DFT results

Sm-Pd-Zn compound SmPdZn (P6̄2m) by optPBE-vdW → cell volume 193.8 Å³, number of atoms in the cell 9, volume per atom 21.54 Å³
Mg-W compound MgW₂ (Fd3̄m) by r2SCAN meta-GGA → cell volume (Z = 8) 433.0 Å³